Simulation summary

r2SCAN+U run on Sr2Ca6Mn7FeO24 (space group Amm2) finished: field gradient Vzz (Sr) = 0.53 ×10²¹ V/m², field gradient's asymmetry (Sr) = 0.15, quadrupole coupling size (Sr) = 3.90 MHz, highest NQR line (Sr) = 0.649 MHz, field gradient Vzz (Fe) = 0.09 ×10²¹ V/m², field gradient's asymmetry (Fe) = 0.28